Computed values

| crystal | symmetry | system | theory | surface ionization energy [eV] |
|---|---|---|---|---|
| Pb4ZrTi3O12 | I4mm | (110) surface, ending in half a plane of O over Pb, from the bulk band edges | HSE06 hybrid DFT | 5.82 |
| (210) ordered Mg₀.₇₅Hg₀.₂₅Te surface | P4̄3m | top layer a half layer of Mg, then a half layer of Te, Mg (out of MgHg) and 2 Te, from the bulk band edges | HSE06 hybrid DFT | 6.41 |